Calculated properties

BaCu2Se2 in #62
functional: AMSET without the carriers' screening of phonons (r2SCAN's bands fitted to HSE06's, with spin-orbit coupling)
ratio of POP to total scattering rate for holes in the pristine crystal at T = 600 K: 99 %
thermoelectric power factor (PF) anisotropy ratio, best/worst axis, with hole doping optimized for the best axis (AMSET, T = 600 K): 1.9
peak thermoelectric power factor (PF) for holes along the most favorable axis calculated with AMSET at 600 K: 5.9 μW/(cm K²)
σ (p = 10¹⁹ cm⁻³, 600 K, AMSET): 16 S/cm
hole mobility at p = 10¹⁹ cm⁻³ and 600 K (AMSET): 10 cm2/V·s